Calculated properties

Sn₃Te₂ (space group P2₁/m) | DFT (PBE) | conventional cell volume (Z = 2) 332.3 Å³
Pt2Ni3Pb4 (space group P3m1) | r2SCAN+SOC | conventional cell volume 170.1 Å³ | number of formula units Z 1
CaS₂ (space group Immm) | DFT (PBEsol) | conventional cell volume 135.5 Å³ | number of formula units Z 2
WAsS (space group R-3m) | vdW-DF-cx | conventional cell volume (hexagonal axes, 18 atoms) 329.2 Å³
ZnV₂O₄ (space group I4₁/a) | r2SCAN+U | conventional cell volume (28 atoms) 297.6 Å³
Y₉Zr₁₀N₂₀ (space group R3̄m) | r2SCAN meta-GGA | conventional cell volume (hexagonal axes) 1544 Å³ | number of formula units Z 3
ZrNbRu₂Si₂ (space group Pm) | r2SCAN meta-GGA | conventional cell volume (Z = 3) 275.1 Å³ | volume per atom 15.28 Å³
AgInOS (space group P2₁/c) | r2SCAN meta-GGA (remark: doubtful) | conventional cell volume 313.5 Å³ | number of atoms in the cell 16 | volume per atom 19.60 Å³
Bi₂CoNiO₆ (space group C2/c) | PBE+U | conventional cell volume 471.2 Å³ | number of atoms in the cell 40 | volume per atom 11.78 Å³
ZnO | DFT-LDA | conventional cell volume 45.41 Å³ | number of formula units Z 2
SrCaTi₂O₆ (space group Fm3̄m) | AM05+U | conventional cell volume 473.5 Å³ | number of formula units Z 4
K₂Sn₃S₆ (space group C2/m) | r2SCAN+rVV10 | conventional cell volume (Z = 2) 579.3 Å³
Mg3Sn3Se2Te4 (space group C2/m) | DFT (PBEsol) | conventional cell volume (Z = 2) 649.4 Å³
ZrSnSe4 (space group P2/m) | optB86b-vdW | conventional cell volume (6 atoms) 155.3 Å³ | volume per atom 25.89 Å³
ordered Mg₀.₂Zn₀.₈S (space group P3m1) | r2SCAN meta-GGA | conventional cell volume 403.8 Å³ | number of atoms in the cell 20
BeZn₅S₅Te (space group P3m1) | DFT (PBE) | conventional cell volume 247.3 Å³ | number of atoms in the cell 12
Sc₅Ga₆ (space group Cmmm) | r2SCAN meta-GGA | conventional cell volume 430.5 Å³ | number of atoms in the cell 22
NaGaTe2 (space group I-42d) | SOGGA (remark: doubtful: it relaxed to a cell whose proportions differ from the given one's by over 8%) | conventional cell volume (16 atoms) 515.7 Å³
CeY3S6 (space group P21/m) | MACE-MPA-0 (machine-learned potential) | conventional cell volume 477.8 Å³ | number of atoms in the cell 20
CdTiGa2 (space group P4/mmm) | HSE06 hybrid DFT | conventional cell volume (Z = 1) 67.10 Å³
PrScS₃ (space group Pnma) | r2SCAN+rVV10 | conventional cell volume 445.8 Å³ | number of atoms in the cell 20
BaSeP2O8 (space group C2/m) | MACE-MPA-0 (machine-learned potential) | conventional cell volume (24 atoms) 351.0 Å³
PdCuIn₄ (space group P4/mmm) | DFT (PBEsol) | conventional cell volume (Z = 1) 125.5 Å³
BaLaCuO₄ (space group C2/m) | r2SCAN meta-GGA | conventional cell volume 390.9 Å³ | number of formula units Z 4
CaPdZn₆ (space group P4/mmm) | r2SCAN meta-GGA | conventional cell volume (8 atoms) 144.1 Å³
CoCu₂Al₃ (space group P3m1) | r2SCAN meta-GGA | conventional cell volume (Z = 1) 78.15 Å³ | volume per atom 13.03 Å³
alpha-CsPbI₃ | PET-MAD-S 1.6+D3(BJ) (machine-learned potential) | conventional cell volume 250.0 Å³ | number of atoms in the cell 5 | volume per atom 50.00 Å³
Pd (space group Fm-3m) | r2SCAN-L | conventional cell volume 61.09 Å³ | number of atoms in the cell 4 | volume per atom 15.27 Å³
Mg2Pb (space group Fm-3m) | OFR2 | conventional cell volume (12 atoms) 310.9 Å³
YNi2Si2 (space group I4/mmm) | PW91 | conventional cell volume (Z = 2) 151.3 Å³
TiVGaAl (space group Pmmm) | DFT (PBEsol) | conventional cell volume (4 atoms) 57.87 Å³
Ca₃Ag₃AsP₂ (space group P6̄2m) | DFT-LDA | conventional cell volume 340.8 Å³ | number of formula units Z 2 | volume per atom 18.93 Å³